Calculations on V$_{6}$WSi in No. 200 with PET-OMat-S (machine-learned potential) yield a bulk modulus of 203 GPa.